Computed values

According to r2SCAN, ScZrSnC in P-6m2 has a cell volume of 145.0 Å³ and a number of atoms in the cell of 8. According to PBEsol, FeCr2S4 in C2/m has a cell volume (14 atoms) of 180.5 Å³. At the LDA level, orthorhombic Li5NBr2 in Immm shows a cell volume of 256.9 Å³ and a number of atoms in the cell of 16. According to vdW-DF3-opt2, cotunnite-type SrH2 has a cell volume (12 atoms) of 174.0 Å³. At the PET-MAD-S 1.6 (machine-learned potential) level, K4Bi3SbS4Se4 in Cm shows a cell volume of 937.9 Å³ and a number of atoms in the cell of 32. At the r2SCAN+D3(BJ)-ATM level, orthorhombic Hg4S3Te in Amm2 shows a cell volume of 447.1 Å³ and a number of formula units Z of 2. At the PBEsol level, Y2Fe2AlSb in Amm2 shows a cell volume (Z = 2) of 231.3 Å³. According to GFN1-xTB (tight binding), In2GaAlP4 in P3m1 has a cell volume of 191.4 Å³, a number of formula units Z of 1 and a volume per atom of 23.93 Å³. According to r2SCAN+rVV10, cubic SnRb2Cl6 in Fm-3m has a cell volume (36 atoms) of 1005 Å³ and a volume per atom of 27.92 Å³. According to PBE, Li6NiCl8 in Fm-3m has a cell volume (Z = 4) of 1081 Å³. According to PBEsol, beta-Ge3N4 has a cell volume of 173.4 Å³ and a number of atoms in the cell of 14. At the PET-MAD-S 1.6 (machine-learned potential) level, cubic TaK2Br6 in Fm-3m shows a cell volume of 1143 Å³ and a number of formula units Z of 4.